Calculated properties

When Ga2 Lu1 (No. 74) is calculated with r²SCAN, the 5d orbital population per Lu atom (occupied states) is 2.3, the centroid of the occupied Lu 5d PDOS (E_F = 0) is -2.51 eV, the 4f orbital population per Lu atom (occupied states) is 14, the centroid of the occupied Lu 4f PDOS (E_F = 0) is -5.01 eV, the 4s orbital population per Ga atom (occupied states) is 1.0 and the centroid of the occupied Ga 4s PDOS (E_F = 0) is -7.01 eV.

When Cl6 F2 Po1 (No. 2) is calculated with r2SCAN+rVV10, the E_above_hull is 116 meV/atom, the atomization energy per atom is 2.24 eV per atom, the crystal density is 3.50 g/cm^3 and the spin-orbit-corrected formation energy per atom is -0.825 eV per atom.

We ran r²SCAN on a sheet of MoVTe4 (Cm) (1 layer) (remark: doubtful: it includes the strain energy of another functional's geometry) and found that its ΔH_f is -0.29 eV per atom.

When Ba₃P₂O₈ (011̄5)/AlGa₃N₄ (010) [wurtzite (11-20)] is calculated with r2SCAN+rVV10 with HSE06 band edges, the VBO (film relative to the substrate) is -2.06 eV and the CBO (film relative to the substrate) is 1.27 eV.

We ran r2SCAN+rVV10 with HSE06 band edges on a native Te interstitial (Teᵢ) in La1 Te3 Y1 (No. 63) (at the allowed chemical potentials that minimize its formation energy) (remark: further charges may be stable) and found that its formation energy (E_F = E_g/2) is 2.04 eV.

We ran r²SCAN on Rh1 S1 Sb1 (No. 198) (remark: signs depend on the cell's orientation) and found that its linear electrooptic coefficient r41 (electronic only) is 0.43 pm/V.

When Ga1 Pt6 Y2 (No. 12) is calculated with r²SCAN, the product of resistivity and electron mean free path along the least favourable axis is 18.3 ×10⁻¹⁶ Ω m².

We ran vdW-DF2 on alunite (KAl₃(SO₄)₂(OH)₆) and found that its longitudinal elastic wave velocity is 6.83 km s⁻¹, its transverse sound speed c_T is 4.23 km s⁻¹ and its characteristic Debye temperature Θ is 635 K.

When La4 P1 Te3 (No. 139) is calculated with r2SCAN+rVV10, the mean La Bader volume is 24.3 Å^3, the mean P Bader volume is 36.1 Å^3 and the mean Te Bader volume is 41.7 Å^3.

We ran r2SCAN+U on Cr1 F6 Ir1 (No. 148) and found that its avg. spin mag. moment per Cr (own + induced) is 3 μ_B.

We ran HISS on Cd4 S1 Se2 Te1 (No. 12) and found that its volume per atom is 23.5 A^3/atom.

When Cl6 Ga1 Li1 Np1 (No. 102) is calculated with r2SCAN+U, the site-projected magnetic moment of Np is 2.89 μ_B.